First-principles data

tetragonal LaCo12 in I4/mmm was studied in PBEsol+DMFT, where its electronic specific-heat coefficient γ equals 286.4 mJ/(mol K²).

Within PBEsol+DMFT, NiZnSi in Imma (on the lattice of NiZnGa) is found to have an electronic specific-heat coefficient γ of 3.888 mJ/(mol K²).

Within r2SCAN, monoclinic Cu2AgGa8 in C2/m is found to have a convex hull distance ΔE_hull of 144 meV per atom, an atomisation energy per atom of 2.95 eV atom⁻¹, an electronic density of states at the Fermi level N(EF) of 0.34 per eV per atom, a Sommerfeld constant without mass enhancement of 8.9 mJ/(mol K²) and a mass per unit volume of 6.87 g/cm³.

CsZnIn2As3 in P42/mmc was studied in r²SCAN+rVV10, harmonic, at constant volume, where its r2SCAN harmonic phonon heat capacity at 298 K equals 168.0 J/(mol K).

Within r2SCAN, rhombohedral LiTbSe2 in R-3m is found to have a S_vib at 50 K of 18.0 J/(mol K), a S_vib at 100 K of 55.6 J/(mol K), a S_vib at 200 K of 113.6 J/(mol K), a S_vib at 298 K of 150.8 J/(mol K), a S_vib at 600 K of 219.2 J/(mol K) and a S_vib at 1000 K of 269.6 J/(mol K).

double perovskite Sr2CoOsO6 in I4/m was studied in r2SCAN, where its convex hull distance ΔE_hull equals 0.0 meV per atom, its atomisation energy per atom equals 5.45 eV atom⁻¹, its electronic density of states at the Fermi level N(EF) equals 0.20 per eV per atom, its Sommerfeld constant without mass enhancement equals 4.7 mJ/(mol K²), its mass per unit volume equals 7.14 g/cm³ and its E_form (SOC) equals -2.104 eV atom⁻¹.

trigonal GaSiPS in P3m1 was studied in r²SCAN+rVV10, where its S_vib at 50 K equals 8.0 J/(mol K), its S_vib at 100 K equals 27.2 J/(mol K), its S_vib at 200 K equals 66.0 J/(mol K), its S_vib at 298 K equals 97.2 J/(mol K), its S_vib at 600 K equals 160.8 J/(mol K) and its S_vib at 1000 K equals 210.4 J/(mol K).

Heusler Ni2ZrGa in Fm-3m was studied in r²SCAN with the coupling to phonons, where its Sommerfeld constant γ from r2SCAN equals 20.64 mJ/(mol K²). In the lab, Ni2ZrGa (Fm-3m) shows a Sommerfeld coefficient of 17.32 mJ/(mol K²) (Heusler, normal state, superconductivity suppressed by field, low-temperature specific heat).

Within a learned potential, harmonic, on a structure that the potential relaxed and DFT didn't, monoclinic Na4SrFe3P4O16 in Pm is found to have an edge ratio ν_high/ν_low of the lowest-lying vibrational band gap predicted by an ML potential (1 for a gapless spectrum) of 1.02, a zero-point energy from a machine-learned potential of 80.4 meV per atom and a vibrational contribution to the entropy at T = 298 K (ML potential) of 543 J/(mol K).

Within r²SCAN+rVV10, monoclinic Ni5CoTe12 in C2/m is found to have a convex hull distance ΔE_hull of 8 meV per atom, an atomisation energy per atom of 3.54 eV atom⁻¹, an electronic density of states at the Fermi level N(EF) of 0.50 per eV per atom, a Sommerfeld constant without mass enhancement of 21.1 mJ/(mol K²), a mass per unit volume of 7.45 g/cm³ and an E_form (SOC) of -0.231 eV atom⁻¹.

tetragonal YPt5As in P4/mmm was studied in r2SCAN, where its convex hull distance ΔE_hull equals 0.0 meV per atom, its atomisation energy per atom equals 5.83 eV atom⁻¹, its electronic density of states at the Fermi level N(EF) equals 0.25 per eV per atom, its Sommerfeld constant without mass enhancement equals 4.13 mJ/(mol K²), its mass per unit volume equals 15.89 g/cm³ and its E_form (SOC) equals -0.722 eV atom⁻¹.

Within r2SCAN, monoclinic La4Rh2Ga in Cc is found to have a convex hull distance ΔE_hull of 30 meV per atom, an atomisation energy per atom of 4.87 eV atom⁻¹, an electronic density of states at the Fermi level N(EF) of 0.82 per eV per atom, a Sommerfeld constant without mass enhancement of 13.44 mJ/(mol K²) and a mass per unit volume of 7.24 g/cm³.

trigonal Mo2C in P-3m1 (at the lattice parameters of Ta2C) was studied in PBEsol+DMFT, where its electronic specific-heat coefficient γ equals 4.659 mJ/(mol K²). In the lab, unstrained MoC0.5 (α-Mo2C, orthorhombic, Pbcn) shows a Sommerfeld coefficient of 3.41 mJ/(mol K²) (carbon ordered, low-temperature heat capacity).

Within r2SCAN, SrTiF6·2H2O in P21/c is found to have an isochoric heat capacity CV at T = 50 K of 56 J/(mol K), an isochoric heat capacity CV at T = 100 K of 122 J/(mol K), an isochoric heat capacity CV at T = 200 K of 200 J/(mol K), an isochoric heat capacity CV at T = 298 K of 241 J/(mol K), an isochoric heat capacity CV at T = 600 K of 287 J/(mol K) and an isochoric heat capacity CV at T = 1000 K of 308 J/(mol K).

Within r2SCAN, orthorhombic CaSc2S4 in Pnma is found to have a S_vib at 50 K of 10.5 J/(mol K), a S_vib at 100 K of 48.3 J/(mol K), a S_vib at 200 K of 128.8 J/(mol K), a S_vib at 298 K of 189.0 J/(mol K), a S_vib at 600 K of 305.2 J/(mol K) and a S_vib at 1000 K of 392.7 J/(mol K).

monoclinic Mn3O(PO4)3 in P2_1/m was studied in r²SCAN+U, where its convex hull distance ΔE_hull equals 61 meV per atom, its electronic density of states at the Fermi level N(EF) equals 0.10 per eV per atom, its Sommerfeld constant without mass enhancement equals 4.4 mJ/(mol K²) and its mass per unit volume equals 3.42 g/cm³.